DFT results

1. Hf2SnO6 (Immm): SevenNet-0 (machine-learned potential) volume of the conventional unit cell 200.4 Å³, number of formula units Z 2
2. MoSi$_{3}$C$_{4}$ (P$\bar{4}$3m): PET-OMat-S (machine-learned potential) (remark: not the ground state) volume of the conventional unit cell 89.97 Å³, number of formula units Z 1
3. wurtzite BeO (P6$_{3}$mc): DFT-r2SCAN volume of the conventional unit cell 27.44 Å³, number of atoms in the cell 4
4. hafnium indium nitride Hf$_{2}$InN (P6$_{3}$/mmc): r²SCAN+rVV10 volume of the conventional unit cell 132.6 Å³, number of atoms in the cell 8